Calculated properties

At the DFT (r2SCAN) level, La6IrAg2 (space group P21/c) shows a net moment per formula unit of 1.12 μB. At the PBEsol+SOC level, La2Ni3MnGe4 (space group P-4m2) (remark: other calculations of this phase find no net moment) shows a net moment per formula unit of 2.83 μB. At the DFT (r2SCAN) level, Ti2TaAl9 (space group I4/mmm) shows a net moment per formula unit of 0.00 μB. According to DFT (r2SCAN), WMn2B4 (space group Immm) has a net moment per formula unit of 4.2 μB. According to DFT (r2SCAN), NaSrPO4 (space group P61) has a net moment per formula unit of 0.00 μB. According to r2SCAN+rVV10, MgAl2SiN4 (space group I-42m) has a net moment per formula unit of 0.00 μB. At the r2SCAN+D4 level, H6Si4O5 (space group P321) shows a net moment per formula unit of 0.00 μB. At the PW91 level, FeNi4 (space group Immm) shows a net moment per formula unit of 4.96 μB. According to DFT (r2SCAN), Sm3PbN (space group Pm-3m) (remark: 4f moments left out) has a net moment per formula unit of 0.00 μB. At the DFT (r2SCAN) level, La2Co3CuGe4 (space group P-4m2) shows a net moment per formula unit of 0.00 μB. At the r2SCAN+rVV10 level, CsRbNpBr6 (space group P-31c) shows a net moment per formula unit of 3.00 μB. At the DFT (r2SCAN) level, Cr3NaN (space group P-4m2) shows a net moment per formula unit of 0.00 μB. At the r2SCAN+rVV10 level, GaSiSb (space group P3) shows a net moment per formula unit of 0.00 μB. At the DFT (PBEsol) level, Pt2Pd2CoNi3 (space group C2/m) (remark: another spin order may be lower) shows a net moment per formula unit of 5.57 μB. At the DFT (r2SCAN) level, Bi8Sb7PO32 (space group P-1) shows a net moment per formula unit of 0.00 μB. At the r2SCAN+rVV10 level, Cd4TeS3 (space group P-43m) shows a net moment per formula unit of 0.00 μB.